DFT results

formula  space group  functional  hole Frohlich coupling  hole polaron binding [meV]  mean longitudinal polar phonon [meV]
Ba5OSe4  #79  r2SCAN+rVV10 and r2SCAN  4.76  104  20